Calculated properties

Y2CoPtB [P4/mmm] by MACE-MPA-0 (machine-learned potential) -> volume of the conventional unit cell 92.84 Å³, number of atoms in the cell 5
RuPd [P4/mmm] by PW91 -> conventional cell volume (2 atoms) 29.00 Å³
Pt3Zn3Sn2 [Pm] by SevenNet-0 (machine-learned potential) -> unit-cell volume (Z = 1) 151.9 Å³
Gd12Fe6Sn [Im-3] by PBE+U -> unit cell volume (38 atoms) 967.9 Å³
CsTlF4 [P4/mmm] by PBE -> unit cell volume 137.3 Å³, number of formula units Z 1
PBrCl3 [P2_1] by r2SCAN+D4 -> cell volume V (20 atoms) 595.8 Å³, volume per atom 29.79 Å³
Sr6CN2Se [P4/mmm] by PBE -> unit cell volume (Z = 1) 257.9 Å³
ZrAuIn [F-43m] by MACE-MPA-0 (machine-learned potential) -> unit cell volume 278.6 Å³, number of formula units Z 4
BaLa2Ti3O10 [Cmcm] by r2SCAN -> unit cell volume (Z = 4) 852.5 Å³
ZnCd3Se4 [I-42m] by PBE+D3(BJ) -> cell volume 375.0 Å³, number of formula units Z 2, volume per atom 23.44 Å³
Sc2NiGa3 [P3m1] by r2SCAN -> unit cell volume 101.8 Å³, number of formula units Z 1
HfSi6Te8 [R-3] by r2SCAN+rVV10 -> cell volume (hexagonal axes) 1362 Å³, number of atoms in the cell 45